At the PET-OMAD-S (machine-learned potential) level, VIr in Pmma (on the lattice of CrIr) shows a softest optical mode frequency at q = 0 (negative if unstable) of 125.0 cm⁻¹. According to PBEsol, hexagonal Mn3Pb in P6_3/mmc, No. 194 (at 2 gigapascals) has an isotropic aggregate VS of 2.353 km s⁻¹ and a Debye temperature (elastic) of 326.5 K. At the r2SCAN+rVV10 level, β-ZrMo2O8(001) on orthorhombic strontium pyroniobate (010) shows a W_sep of 0.96 J m⁻², a shortest interfacial contact distance of 2.06 Å and a dipole-induced potential shift at the interface of 0.83 eV. According to r2SCAN+rVV10, a random solid solution of MgTe0.889Se0.111 in F-43m, No. 216 has an E_f of -1.07 eV/atom. According to r2SCAN+rVV10 with HSE06 band edges, hexagonal tungsten diselenide (0001) covered by orthorhombic Ca3AsN(110) has a valence band step from WSe2 to Ca3AsN of 1.07 eV and a conduction band step from WSe2 to Ca3AsN of 1.29 eV. At the HSEsol level, Cu2ZnGeSe3Te in Cm shows an atomic volume of 22.5 Å³/atom. At the r2SCAN level, Pd2CuAl3 in P-3m1 shows an interband ε2 at 3 eV of 13 and an interband ε2 at 5 eV of 5.5. According to HSE06, F on Te's site in BiGaTe in Cm (site 2a at 0.25 0 0.68) has an E(+1/-1) - E_VBM of 0.85 eV and an E_CBM - E(+1/-1) of 0.64 eV. At the r2SCAN+rVV10 with HSE06 band edges level, orthorhombic phosphorus(010) covered by monoclinic magnesium tungstate (010) shows a valence band step from P to MgWO4 of -3.17 eV and a conduction band step from P to MgWO4 of 1.25 eV. According to r2SCAN+rVV10 with HSE06 band edges, rhombohedral strontium cyanamide (01-12) covered by hexagonal zinc oxide (11-20) has a valence band step from SrCN2 to ZnO of -0.816 eV and a conduction band step from SrCN2 to ZnO of -2.70 eV. At the r2SCAN level, tetragonal LaRu2Sn2 in I4/mmm, No. 139 shows an elastic constant C11 of 159 GPa, an elastic constant C12 of 102 GPa, an elastic constant C13 of 77.0 GPa, an elastic constant C33 of 164 GPa, an elastic constant C44 of 34.1 GPa and an elastic constant C66 of 60.4 GPa. According to r2SCAN+SOC, orthorhombic BaS4Sc2 in Pnma, No. 62 has a valence-band spin splitting Δv of 0.00 meV, a k-linear spin-splitting coefficient of the valence band of 0.00 eV Å, a spin splitting ΔCB of 0.00 meV and a conduction-band spin-splitting constant α of 0.00 eV Å. At the r2SCAN+rVV10 level, a-Ti–Ta–Y–Zr–O (11.9 at.% Ti, 8.6 at.% Ta, 6.6 at.% Y, 5.9 at.% Zr and 67 at.% O) (remark: a learned potential made the glass) shows a phonon heat capacity Cv(500 K) in the harmonic approximation of 0.511 J/(g K) and a phonon heat capacity Cv(600 K) in the harmonic approximation of 0.530 J/(g K). According to r2SCAN, the Co3Pb–zirconia interface (remark: a learned potential made the glass; this method failed a lab check: effective work function on HfO₂) has an effective work function of 4.33 eV. At the HSE06+SOC level, the Mg0.125Zn0.875O/zinc oxide heterojunction, strained to GaN (10−10) (remark: this method failed a lab check: barrier for holes) shows a valence band step from ZnO to Mg0.125Zn0.875O of -0.101 eV. At the r2SCAN level, orthorhombic BMgO4Y in Pnma, No. 62 shows a magnesium electric field gradient (Vzz) of -2.89 ×10²¹ V/m², a quadrupole asymmetry parameter for magnesium of 0.37, a magnitude of the Mg quadrupole coupling constant of 13.9 MHz, a highest Mg NQR frequency of 4.07 MHz, an yttrium electric field gradient (Vzz) of 9.31 ×10²¹ V/m² and a quadrupole asymmetry parameter for yttrium of 0.54. According to r2SCAN, monoclinic MnHC2O3 in P2_1/c, No. 14 has an average spin moment per Mn atom including induced moments of 5 μB. At the r2SCAN level, monoclinic MgMn5Se6 in C2/m, No. 12 shows a computed dE_g^dir/d ln V of 3.31 eV, a log-log slope of magnetic moment versus volume of 0.19 and a K of 71.3 GPa. According to r2SCAN+U, FeP3O11 in C2/c (at 300 K) has a phonon frequency below which 50% of the heat is carried of 47 cm⁻¹ and a phonon frequency below which 90% of the heat is carried of 169 cm⁻¹. At the r2SCAN level, trigonal neodymium dioxymonocyanamide in P-3m1, No. 164 (T = 300 K) shows a median group velocity of heat-carrying phonons along the direction of highest thermal conductivity of 2.2 km s⁻¹ and a median τ of heat-carrying phonons along the κ_max direction of 10 ps. According to r2SCAN+rVV10, bcc tungsten(100) on monoclinic tantalum pentoxide (111) has a shortest interfacial contact distance of 1.90 Å and a dipole-induced potential shift at the interface of -0.178 eV. According to r2SCAN, orthorhombic Rh3Si2Sr in Imma, No. 74 has a shear modulus of 85.9 GPa, an elastic modulus (E) of 218 GPa, a Poisson's ratio ν of 0.27, a ρ_calc of 7.61 g cm⁻³, a K of 156 GPa and a universal anisotropy index A^U of 0.08. According to HSE06+SOC, electrons in the conduction band of orthorhombic As2CaSr2 in Ibam, No. 72 has a maximum PF/τ at 300 K with a Seebeck coefficient of at least 100 μV/K in magnitude of 1.9 ×10¹⁰ W/(m K² s) and a maximum PF/τ at 600 K with a Seebeck coefficient of at least 100 μV/K in magnitude of 15 ×10¹⁰ W/(m K² s). At the r2SCAN with HSE06 band edges level, an In-on-Ga antisite (In_{Ga}) in luzonite-type In0.25Ga0.75P in P-43m, No. 215 (under the most favorable growth conditions for the defect) shows a defect formation energy at the valence band maximum (q = 0) of 0.05 eV.